Task: estimate the r²SCAN result for a random alloy of Ga1.25Ag0.75O3 (space group C2/m) (remark: The cell didn't keep the structure that is given, since its atoms lie 0.31 Å (rms) from their sites and it was strained by 4%, so its values are those of a distorted form).
Answer: average Ga–O bond length 1.97 Å and average Ag–O bond length 2.16 Å